Crystal; Symmetry; Method; Result
La2RuGa12; P4/nbm; r2SCAN; "mean Bader charge (La) 1.41 e; mean Bader charge (Ru) -0.98 e; mean Bader charge (Ga) -0.15 e"
Na2PdS2; Cmc2_1; r2SCAN; "largest longitudinal e 0.09 C/m²; largest longitudinal d 5.1 pC/N; largest shear d 11.5 pC/N; size of hydrostatic d 0.1 pC/N; largest longitudinal g 45.7 mV m/N; largest thickness coupling k2 0.1 %"